Within r²SCAN, Ca₆In₅Ga [Cmmm, No. 65] is found to have a stiffness coefficient c11 of 82.9 GPa, a stiffness coefficient c12 of 2.4 GPa, a stiffness coefficient c13 of 30.8 GPa, a stiffness coefficient c22 of 83.6 GPa, a stiffness coefficient c23 of 30.4 GPa and a stiffness coefficient c33 of 54.2 GPa.

Ta₂FeB₂ [Cmmm, No. 65] was studied in r²SCAN, where its colour parameter L* equals 77, its redness (a*) equals 1, its CIELAB b* equals 3 and its chroma C* equals 3.